Simulation summary

Mg<sub>3</sub>CdTe<sub>4</sub> (space group P-4m2, tetragonal), Te vacancy, 2g site at (0, 0.5, 0.63) by r2SCAN+rVV10 with HSE06 band edges => N<sub>unpaired</sub> (q = +2) 0.00, N<sub>unpaired</sub> (q = 0) 0.00, N<sub>unpaired</sub> (q = -1) 1, N<sub>unpaired</sub> (q = -2) 0.00
Ge(SO<sub>3</sub>)<sub>2</sub> (space group P2<sub>1</sub>/c, monoclinic), Ge self-interstitial by r2SCAN with HSE06 band edges (remark: further charges may be stable) => N<sub>unpaired</sub> (q = +3) 1, N<sub>unpaired</sub> (q = +2) 0.00, N<sub>unpaired</sub> (q = 0) 0.00
αII-VO(PO<sub>4</sub>), vanadium self-interstitial by r2SCAN+rVV10 with HSE06 band edges (remark: further charges may be stable) => N<sub>unpaired</sub> (q = +5) 0.00, N<sub>unpaired</sub> (q = +4) 1, N<sub>unpaired</sub> (q = +3) 2, N<sub>unpaired</sub> (q = +2) 3, N<sub>unpaired</sub> (q = +1) 4
Zn<sub>2</sub>VN<sub>3</sub> (space group Cmc2<sub>1</sub>, orthorhombic), Zn on the vanadium site by r2SCAN with HSE06 band edges => N<sub>unpaired</sub> (q = +3) 0.00, N<sub>unpaired</sub> (q = +2) 1, N<sub>unpaired</sub> (q = +1) 2, N<sub>unpaired</sub> (q = -1) 0.00, N<sub>unpaired</sub> (q = -2) 1, N<sub>unpaired</sub> (q = -3) 0.00
La<sub>2</sub>YRhO<sub>6</sub> (space group P2<sub>1</sub>/c, monoclinic), Mg atom occupying a La lattice site by r2SCAN with HSE06 band edges => N<sub>unpaired</sub> (q = 0) 1, N<sub>unpaired</sub> (q = -1) 0.00
BaZn3V2O8(OH)2 (space group R-3m), Mo on V's site by r2SCAN with HSE06 band edges (remark: further charges may be stable; By its imaginary polar vibration the perfect crystal would distort at 0 K, and these numbers are for the undistorted form) => N<sub>unpaired</sub> (q = +1) 0.00, N<sub>unpaired</sub> (q = 0) 1
AgCu<sub>2</sub>TaSe<sub>4</sub> (space group P-42m, tetragonal), Ti atom occupying a Ta lattice site by r2SCAN+rVV10 with HSE06 band edges => N<sub>unpaired</sub> (q = 0) 1, N<sub>unpaired</sub> (q = -1) 0.00
Sr<sub>2</sub>BN<sub>2</sub>F (space group Pnma, orthorhombic), Sr vacancy, Wyckoff position 4c at (0.18, 0.25, 0.52) by r2SCAN with HSE06 band edges (remark: further charges may be stable) => N<sub>unpaired</sub> (q = -1) 1, N<sub>unpaired</sub> (q = -2) 0.00
Hf<sub>3</sub>ZrO<sub>8</sub> (space group P1, triclinic), Cl atom occupying an O lattice site, on the 1a site, fractional coordinates 0.34, 0.64, 0.6 by r2SCAN with HSE06 band edges => N<sub>unpaired</sub> (q = +1) 0.00, N<sub>unpaired</sub> (q = 0) 1, N<sub>unpaired</sub> (q = -1) 0.00
high-pressure clinoenstatite (MgSiO<sub>3</sub>), Li atom occupying a Mg lattice site, Wyck. 4e, frac. coords [0, 0.73, 0.25] by r2SCAN with HSE06 band edges (remark: further charges may be stable) => N<sub>unpaired</sub> (q = 0) 1, N<sub>unpaired</sub> (q = -1) 0.00
SrZr<sub>4</sub>(PO<sub>4</sub>)<sub>6</sub> (space group R-3, rhombohedral), Sr vacancy by r2SCAN with HSE06 band edges (remark: further charges may be stable) => N<sub>unpaired</sub> (q = -1) 1, N<sub>unpaired</sub> (q = -2) 0.00
SrGaTaO<sub>5</sub> (space group C2/c, monoclinic), Li atom occupying a Sr lattice site by r2SCAN with HSE06 band edges => N<sub>unpaired</sub> (q = +2) 1, N<sub>unpaired</sub> (q = +1) 0.00, N<sub>unpaired</sub> (q = 0) 1, N<sub>unpaired</sub> (q = -1) 0.00
MgSeO<sub>4</sub> (space group Cmcm, orthorhombic), Cr atom occupying a Mg lattice site by r2SCAN with HSE06 band edges (remark: further charges may be stable) => N<sub>unpaired</sub> (q = +2) 2, N<sub>unpaired</sub> (q = +1) 3, N<sub>unpaired</sub> (q = -2) 0.00, N<sub>unpaired</sub> (q = -4) 0.00
Ca<sub>2</sub>Ge<sub>3</sub>O<sub>8</sub> (space group C2/m, monoclinic), Al atom occupying a Ge lattice site, Wyckoff site 4h, x = 0, y = 0.26, z = 0.5 by r2SCAN with HSE06 band edges (remark: further charges may be stable) => N<sub>unpaired</sub> (q = 0) 1, N<sub>unpaired</sub> (q = -1) 0.00
ZnTi(BO<sub>3</sub>)<sub>2</sub> (space group P2<sub>1</sub>/c, monoclinic), Li atom occupying a Zn lattice site by r2SCAN with HSE06 band edges (remark: further charges may be stable) => N<sub>unpaired</sub> (q = 0) 1, N<sub>unpaired</sub> (q = -1) 0.00
Mg<sub>3</sub>ZnO<sub>4</sub> (space group Cmmm, orthorhombic), Zn on the Mg site, on the 2a site, fractional coordinates 0, 0, 0 by r2SCAN with HSE06 band edges => N<sub>unpaired</sub> (q = +1) 1, N<sub>unpaired</sub> (q = 0) 0.00